## orthorhombic scandium tantalum phosphide (ScTaP) [#62]
DFT (r2SCAN) results
E above hull: 47 meV/atom
E_coh per atom: 6.21 eV per atom
total DOS at the Fermi energy: 0.39 per eV per atom
band-structure Sommerfeld coefficient γ_band: 2.73 mJ/(mol K²)
density: 8.40 g/cm^3
formation energy E_f calculated with spin–orbit coupling (SOC): -1.084 eV per atom

## cubic TiTaWAl intermetallic [#216]
PBEsol+DMFT results
electronic specific-heat coefficient γ: 1.108 mJ/(mol K²)

## hexagonal Al3BC [#185]
r2SCAN, harmonic, at constant volume results
C_v (r2SCAN, harmonic, T = 298 K): 85.0 J/(mol K)

## tetragonal TaCo intermetallic [#123], in the unit cell of TaPd
PBEsol+DMFT results
electronic specific-heat coefficient γ: 11.550 mJ/(mol K²)

## hexagonal GdIrIn intermetallic [#189]
DFT (r2SCAN) results
E above hull: 0.0 meV/atom
E_coh per atom: 5.28 eV per atom
total DOS at the Fermi energy: 0.65 per eV per atom
band-structure Sommerfeld coefficient γ_band: 4.62 mJ/(mol K²)
density: 11.93 g/cm^3
formation energy E_f calculated with spin–orbit coupling (SOC): -0.752 eV per atom

## monoclinic iron nickel phosphide (Fe3NiP4) [#6]
r2SCAN, harmonic results
r2SCAN vibrational entropy at 298 K: 170.4 J/(mol K)
ω_max(Γ) (r2SCAN, no LO-TO splitting): 435 cm-1
r²SCAN minimum phonon frequency (negative if imaginary, otherwise set to 0): 0 cm-1
r2SCAN wavenumber of the lowest Γ-point optical phonon (negative when imaginary): 159 cm-1
first moment of the normalized r2SCAN phonon density of states: 278 cm-1
E_ZPE (r2SCAN): 51.7 meV/atom

## orthorhombic Sn2GeAsP2 [#42]
DFT (r2SCAN) results
E above hull: 87 meV/atom
E_coh per atom: 3.31 eV per atom
total DOS at the Fermi energy: 0.25 per eV per atom
band-structure Sommerfeld coefficient γ_band: 3.48 mJ/(mol K²)
density: 5.68 g/cm^3
formation energy E_f calculated with spin–orbit coupling (SOC): 0.034 eV per atom

## tetragonal yttrium nickel copper silicide (Y2Ni3CuSi4) [#115]
DFT (r2SCAN) results
E above hull: 3 meV/atom
E_coh per atom: 5.29 eV per atom
total DOS at the Fermi energy: 0.35 per eV per atom
band-structure Sommerfeld coefficient γ_band: 8.4 mJ/(mol K²)
density: 5.92 g/cm^3

## tetragonal zirconium copper gallium germanide (ZrCuGaGe) [#129]
DFT (r2SCAN) results
E above hull: 70 meV/atom
E_coh per atom: 4.53 eV per atom
total DOS at the Fermi energy: 0.49 per eV per atom
band-structure Sommerfeld coefficient γ_band: 4.60 mJ/(mol K²)
density: 7.46 g/cm^3

## orthorhombic ytterbium nickel carbide (Yb4Ni13C4) [#65]
DFT (r2SCAN) results
E_coh per atom: 4.96 eV per atom
total DOS at the Fermi energy: 1.24 per eV per atom
band-structure Sommerfeld coefficient γ_band: 61.5 mJ/(mol K²)
density: 9.47 g/cm^3
formation energy E_f calculated with spin–orbit coupling (SOC): -0.263 eV per atom

## hexagonal Ti3MnRu2Al3 intermetallic [#189]
DFT (r2SCAN) results
E above hull: 128 meV/atom
E_coh per atom: 5.01 eV per atom
total DOS at the Fermi energy: 0.45 per eV per atom
band-structure Sommerfeld coefficient γ_band: 9.54 mJ/(mol K²)
density: 6.11 g/cm^3

## monoclinic barium nickel arsenide (BaNi2As2) [#12]
PBEsol+DMFT results
electronic specific-heat coefficient γ: 8.995 mJ/(mol K²)

## orthorhombic Nb2Ga3 intermetallic [#63]
PBEsol+DMFT results
electronic specific-heat coefficient γ: 5.795 mJ/(mol K²)

## tetragonal Co4CuAl5 intermetallic [#123]
DFT (r2SCAN) results
E above hull: 5 meV/atom
E_coh per atom: 4.55 eV per atom
total DOS at the Fermi energy: 0.24 per eV per atom
band-structure Sommerfeld coefficient γ_band: 5.7 mJ/(mol K²)
density: 6.17 g/cm^3

## monoclinic zinc molybdate (ZnMoO4)
a learned potential, harmonic, at constant volume, without any electrons' part, on a structure that the potential relaxed and DFT didn't results
lattice specific heat C_v at 298 K (harmonic phonons, ML potential): 111.0 J/(mol K)

## hexagonal barium cobalt germanide (BaCo2Ge) [#194], at 1.5 gigapascals
PBEsol+DMFT results
electronic specific-heat coefficient γ: 19.004 mJ/(mol K²)

## tetragonal Sc2Rh4InGa intermetallic [#123]
DFT (r2SCAN) results
E above hull: 10 meV/atom
E_coh per atom: 5.35 eV per atom
total DOS at the Fermi energy: 0.14 per eV per atom
band-structure Sommerfeld coefficient γ_band: 2.72 mJ/(mol K²)
density: 9.16 g/cm^3

## monoclinic iron cobalt boride (FeCo3B4) [#6], -2.25% strain along the [010] axis, no transverse cell relaxation
PBEsol+DMFT results
electronic specific-heat coefficient γ: 28.400 mJ/(mol K²)

## hexagonal titanium selenide (Ti2Se) [#194]
PBEsol+DMFT results
electronic specific-heat coefficient γ: 5.271 mJ/(mol K²)

## Ta4ZnSiC2 [P-6m2]
DFT (r2SCAN) results
E above hull: 120 meV/atom
E_coh per atom: 7.14 eV per atom
total DOS at the Fermi energy: 0.34 per eV per atom
band-structure Sommerfeld coefficient γ_band: 6.40 mJ/(mol K²)
density: 12.47 g/cm^3
formation energy E_f calculated with spin–orbit coupling (SOC): -0.493 eV per atom

## orthorhombic V2WFe intermetallic [#51]
DFT (r2SCAN) results
E above hull: 65 meV/atom
E_coh per atom: 5.53 eV per atom
total DOS at the Fermi energy: 0.69 per eV per atom
band-structure Sommerfeld coefficient γ_band: 6.52 mJ/(mol K²)
density: 10.48 g/cm^3
formation energy E_f calculated with spin–orbit coupling (SOC): -0.028 eV per atom

## rhombohedral iron iridium silicide (Fe3IrSi4) [#146]
PBEsol+DMFT results
electronic specific-heat coefficient γ: 32.720 mJ/(mol K²)

## SbP4O12 [C2/c]
DFT (r2SCAN) results
E above hull: 78 meV/atom
E_coh per atom: 4.95 eV per atom
total DOS at the Fermi energy: 0.15 per eV per atom
band-structure Sommerfeld coefficient γ_band: 5.9 mJ/(mol K²)
density: 3.20 g/cm^3
formation energy E_f calculated with spin–orbit coupling (SOC): -2.000 eV per atom

## orthorhombic bismuth scandium sulfide (BiSc6S4) [#63]
DFT (r2SCAN) results
E above hull: 17 meV/atom
E_coh per atom: 5.19 eV per atom
total DOS at the Fermi energy: 0.52 per eV per atom
band-structure Sommerfeld coefficient γ_band: 13.4 mJ/(mol K²)
density: 4.65 g/cm^3
formation energy E_f calculated with spin–orbit coupling (SOC): -1.700 eV per atom